First-principles data

When Y₃NiIr₂In₃ [No. 189] is calculated with DFT (r2SCAN), the elastic constant (C11) is 160 GPa, the elastic constant (C12) is 83.0 GPa, the elastic constant (C13) is 92.5 GPa, the elastic constant (C33) is 138 GPa and the elastic constant (C44) is 59.8 GPa. We ran r2SCAN+rVV10 on C₈H₂₀N₂O₄ [No. 2] and found that its elastic constant (C44) is 5.8 GPa, its elastic constant (C55) is 6.4 GPa, its elastic constant (C66) is 6.1 GPa, its elastic constant (C14) is -0.2 GPa, its elastic constant (C15) is 3.0 GPa and its elastic constant (C16) is 1.3 GPa.